According to r2SCAN+rVV10, Tl<sub>3</sub>BiCl<sub>6</sub> [P2<sub>1</sub>/c] has a ρ of 5.54 g/cm3, a decomposition energy (negative if stable) of 29 meV per atom and a cohesive energy of the solid of 2.98 eV atom⁻¹.